Calculated properties

RbFeO<sub>6</sub>I in P312, external pressure of 20 GPa | MACE-MPA-0 (machine-learned potential) (remark: doubtful: it relaxed to a cell whose proportions differ from the given one's by over 8%) | volume per atom: 13 Å^3/atom
In<sub>2</sub>Al<sub>2</sub>N<sub>3</sub>P in Cm | DFT-r2SCAN | volume per atom: 15 Å^3/atom
C<sub>12</sub>H<sub>17</sub>NO<sub>4</sub>S in P2<sub>1</sub> | r²SCAN+rVV10 | volume per atom: 8 Å^3/atom
Cu<sub>7</sub>Ag in P-6m2, (10-10) in-plane biaxial strain of +1.5% | EAM (force field) | volume per atom: 13 Å^3/atom
Zr2AuC in P63/mmc | r²SCAN+SOC | volume per atom: 17 Å^3/atom
Ta<sub>2</sub>NbCN<sub>2</sub> in Pm | DFT-r2SCAN | volume per atom: 12 Å^3/atom
K<sub>3</sub>Ag<sub>2</sub>MnCl<sub>8</sub> in P-3m1 | r²SCAN+U+rVV10 | volume per atom: 27 Å^3/atom
W<sub>3</sub>GaC<sub>2</sub> in P6<sub>3</sub>/mmc, external pressure of 16 GPa | OFR2 | volume per atom: 12 Å^3/atom
Ti<sub>6</sub>ZnGa in Pm-3 | rVV10 | volume per atom: 16 Å^3/atom
Sr<sub>18</sub>NiTi<sub>6</sub>Ge<sub>2</sub>O<sub>36</sub> in Fmmm | DFT-r2SCAN | volume per atom: 13 Å^3/atom
FePd<sub>2</sub>Ni in P2/m, external pressure of 8 GPa | EAM (force field) | volume per atom: 13 Å^3/atom
PrGa4 in Imma | DFT-r2SCAN | volume per atom: 20 Å^3/atom